Computed values

When Hf4SeSTe6 (P3m1) is calculated with optPBE-vdW, the volume of the conventional unit cell is 366.1 Å³ and the number of atoms in the cell is 12.
When A-type praseodymium(III) oxide is calculated with revTPSS, the volume of the conventional unit cell (5 atoms) is 79.05 Å³.
We ran HSEsol on Cs2AgNbSe4 (Fddd) and found that its volume of the conventional unit cell (Z = 8) is 2187 Å³.
When PdNiSn2 (P4mm) is calculated with GGA-PBEsol, the volume of the conventional unit cell (4 atoms) is 70.10 Å³ and the volume per atom is 17.52 Å³.
When LiMn2GaO4 (I-42m) is calculated with MACE-MPA-0 (machine-learned potential) (remark: not the ground state), the volume of the conventional unit cell is 206.5 Å³ and the number of formula units Z is 2.
When BeInSiN3 (Cc) is calculated with r²SCAN, the volume of the conventional unit cell is 246.5 Å³, the number of formula units Z is 4 and the volume per atom is 10.27 Å³.
We ran r²SCAN on Au4Hg3 (R-3m) and found that its volume of the conventional unit cell (hexagonal axes, 21 atoms) is 436.2 Å³ and its volume per atom is 20.77 Å³.
We ran r²SCAN on ZrSiO4 (F-43m) and found that its volume of the conventional unit cell is 560.7 Å³ and its number of formula units Z is 4.